| Crystal | Symmetry | Theory | Mean interband ε2 from 800 to 2500 nm |
|---|---|---|---|
| CoNbTi | Cmcm | r²SCAN | 38 |
| SnAg<sub>4</sub>Sr<sub>2</sub>Sb<sub>3</sub> | P-4m2 | r2SCAN+rVV10 | 21 |
| CuAu5 | Cmmm | r²SCAN | 11 |
| Zn<sub>2</sub>Ir<sub>2</sub>Ba | I4/mmm | r²SCAN | 23 |
| AlGa<sub>4</sub>Zn<sub>2</sub> | R-3m | r²SCAN | 97 |
| Cr3NiSb4 | P-3m1 | r²SCAN | 30 |
| ZrScP | P-62m | r²SCAN | 19 |
| CrAlB | Cmcm | r²SCAN | 14 |
| NiCoLaGe<sub>2</sub> | I-4m2 | r²SCAN | 19 |
| In<sub>4</sub>Zn<sub>2</sub>Sc<sub>3</sub> | C2/m | r²SCAN | 27 |
| ZnRh<sub>2</sub>LaSi | P4/nmm | r²SCAN | 33 |
| Ir<sub>2</sub>MgSc<sub>2</sub> | Immm | r²SCAN | 29 |